DFT results

When hafnium nickel silicide (HfNiSi₂) in Pmn2₁, no. 31 is calculated with HSE06, the volume of the unit cell (Z = 2) is 111.9 Å³.
When InZrN2 in R-3m is calculated with r2SCAN, the volume of the unit cell (hexagonal axes, 12 atoms) is 151.2 Å³.
When the W-Rh-Al compound WRh₃Al₂ in P4/mmm, no. 123 is calculated with r2SCAN, the volume of the unit cell is 81.82 Å³ and the number of formula units Z is 1.
We ran MACE-MPA-0 (machine-learned potential) on ilmenite-type MgSnO₃ in R3̄, no. 148 and found that its volume of the unit cell (hexagonal axes, Z = 6) is 351.0 Å³.
When lead tin sulfide (PbSnS₃) in C2/m, no. 12 is calculated with HSE06, the volume of the unit cell is 521.2 Å³, the number of atoms in the cell is 20 and the volume per atom is 26.06 Å³.
We ran PBEsol on tetragonal PtS and found that its volume of the unit cell (Z = 2) is 73.40 Å³.
When hafnium tantalum vanadium nitride (Hf₂TaV₃N₆) in R32, no. 155 is calculated with r2SCAN+SOC, the volume of the unit cell (hexagonal axes) is 356.9 Å³, the number of formula units Z is 3 and the volume per atom is 9.914 Å³.
We ran SevenNet-0 (machine-learned potential) on the Ru-Rh-Ti compound RuRh₄Ti₅ in P4/mmm, no. 123 (remark: doubtful: it relaxed to a cell whose proportions differ from the given one's by over 8%) and found that its volume of the unit cell is 150.1 Å³ and its number of atoms in the cell is 10.
We ran r2SCAN+rVV10 on NaTiO(PO₄) in Cc, no. 9 and found that its volume of the unit cell is 355.8 Å³ and its number of atoms in the cell is 32.
When AuAsF₆ in Fm3̄m, no. 225 is calculated with PBEsol, the volume of the unit cell (32 atoms) is 592.0 Å³.
We ran r2SCAN+rVV10 on rock-salt NdSb and found that its volume of the unit cell (Z = 4) is 258.4 Å³ and its volume per atom is 32.30 Å³.
We ran r2SCAN on strontium gallium hafnium nitride (Sr₂GaHf₂N₅) in P3m1, no. 156 and found that its volume of the unit cell (Z = 1) is 137.6 Å³.